According to PBEsol+SOC, Ag₄NiRh (No. 47) has a total spin moment of 0.48 μB per formula unit.
At the GGA-PBEsol level, Mn₂Pd₃Fe₃ (No. 47) (remark: not the ground state) shows a total spin moment per formula unit of 16.35 μB.
At the r²SCAN level, PbAuMg (No. 216) shows a total spin moment of 0.00 μB per formula unit.
At the LDA level, RuNi₃ (No. 166) (remark: another spin order may be lower) shows a total spin moment of 0.82 μB/formula unit.
According to r²SCAN, In₂SiO₅ (No. 12) has a magnetic moment of 0.00 μB per formula unit.
At the r2SCAN+rVV10 level, Be₄Eu₃Si₂As₂ (No. 164) (remark: the magnetic order is undecided) shows a magnetic moment of 21.03 μB per formula unit.
According to r²SCAN, Ni3FeSe4 (P-43m) has a net moment of 0.11 μB/formula unit.
According to GGA-PBE, TaCoTi (P3m1) (remark: another spin order may be lower) has a net moment per formula unit of 0.67 μB.
At the BEEF-vdW level, Ag₂Eu₂Ca (No. 148) shows a total magnetic moment of 15.03 μB/formula unit.
According to r2SCANh, TaCr11Si24 (F222) has a total magnetic moment of 1.00 μB per formula unit.
According to r²SCAN, Be₂₀ReB₂ (No. 227) has a total magnetic moment per formula unit of 0.00 μB.
According to r2SCAN+rVV10, PrCr2Si2C (P4/mmm) (remark: 4f moments left out) has a total spin moment of 0.00 μB per formula unit.
According to r²SCAN, MnClF (Pmn21) has a net moment per formula unit of 0.00 μB.
According to HSE03, RuFrF₆ (No. 166) (remark: other calculations of this phase find no net moment) has a magnetic moment per formula unit of 3.00 μB.
According to HSE, BC₂N (No. 160) has a total spin moment of 0.00 μB per formula unit.
At the r2SCAN+rVV10 level, PaIn₂Br₄Cl₂ (No. 12) shows a magnetic moment of 1.00 μB per formula unit.
At the r2SCAN+rVV10 level, CoO₂H (No. 29) shows a net magnetic moment of 0.00 μB per formula unit.
According to r²SCAN, AlPt₂Fe₃ (No. 10) (remark: the magnetic order is undecided) has a total moment μ_tot of 9.14 μB per formula unit.
According to r²SCAN, Ba5Ga4Se10 (Cmme) has a total magnetic moment per formula unit of 0.00 μB.
According to r2SCAN+rVV10, AlMn₃V₂ (No. 65) (remark: doubtful) has a net magnetic moment of 4.04 μB/formula unit.
According to r²SCAN, Al₂MoTiSi₂ (No. 123) has a net moment of 0.00 μB/formula unit.
At the LDA+U level, CoCO3 (R-3c) (remark: not the ground state) shows a total magnetic moment per formula unit of 3.0 μB.
At the r²SCAN level, MnMg₃O₄ (No. 166) shows a net moment of 0.00 μB/formula unit.
At the r²SCAN level, Mn₂Li₂GeO₅ (No. 8) shows a magnetic moment per formula unit of 0.00 μB.
At the r2SCAN+U+rVV10 level, NiRb₂Cl₇ (No. 15) shows a magnetic moment of 1.0 μB/formula unit.
At the GGA-PBEsol level, Pd₄NiCo (No. 38) (remark: another spin order may be lower) shows a net magnetic moment of 4.17 μB per formula unit.
At the r²SCAN level, Cs3MgH4F (I4/mcm) shows a magnetic moment of 0.00 μB/formula unit.
According to GGA-PBEsol, Al₂Zn₄Ag₅Cu (No. 25) has a total magnetic moment of 0.00 μB/formula unit.
At the r²SCAN level, La₂Si₆O₁₅ (No. 176) shows a magnetic moment of 0.00 μB per formula unit.
At the r²SCAN level, NiYGe₂ (No. 71) shows a net moment of 0.00 μB/formula unit.
According to GGA-PBEsol, Zr₂HfMn₂S₈ (No. 12) (remark: another spin order may be lower) has a magnetic moment per formula unit of 9.65 μB.
At the PBE0 level, Sm3WO6Cl3 (P63/m) (remark: 4f moments left out) shows a total magnetic moment per formula unit of 0.00 μB.